a learned potential, harmonic, at constant volume, on a structure that the potential relaxed and DFT didn't run on trigonal BaNi₁₀ [P3̄, no. 147], element: Ba finished: harmonic heat capacity at 298 K by a learned potential = 254 J/(mol K)
a learned potential, harmonic, at constant volume, on a structure that the potential relaxed and DFT didn't run on rhombohedral MgAl₃NOF₁₂ [R3m, no. 160] finished: harmonic heat capacity at 298 K by a learned potential = 340 J/(mol K)
a learned potential, harmonic, at constant volume, without any electrons' part, on a structure that the potential relaxed and DFT didn't run on monoclinic Na₅WSbSe₈ [C2, no. 5], element: Na finished: harmonic heat capacity at 298 K by a learned potential = 358 J/(mol K)
a learned potential, harmonic, at constant volume, without any electrons' part, on a structure that the potential relaxed and DFT didn't run on Ca2Ti3O8 [C2/m] finished: harmonic heat capacity at 298 K by a learned potential = 240 J/(mol K)